We ran HSE06 on lanthanum replacing tantalum (LaTa) in a-Ta2O5 (mean across sites) (remark: this method missed its lab check; a learned potential made the glass; only 2 of 6 sites gave a value) and found that its ε_vert(-2→-1) − E_VBM is 0.33 eV and its EC − Et, vertical transition -2 → -1 is 4.64 eV.
When Mg on In's site in amorphous In2O3 (mean over sites) is calculated with HSE06 (remark: this method missed its lab check; a learned potential made the glass; often inside a band), the ε_vert(0→-1) − E_VBM is 2.55 eV and the EC − Et, vertical transition 0 → -1 is -0.44 eV.
We ran HSE06 on fluorine in an interstitial position (F_i) in a-Si4N2O5 (mean across sites) (remark: this method missed its lab check in oxides; a learned potential made the glass; HSE06 spreads holes too much in silica; only 1 of 6 sites gave a value) and found that its ε_vert(-1→0) − E_VBM is 0.24 eV and its EC − Et, vertical transition -1 → 0 is 5.71 eV.
We ran HSE06 on carbon in an interstitial position (C_i) in a-ZnSnO3 (mean across sites) (remark: this method missed its lab check; a learned potential made the glass; only 1 of 6 sites gave a value) and found that its ε_vert(-1→-2) − E_VBM is 3.24 eV and its EC − Et, vertical transition -1 → -2 is -0.75 eV.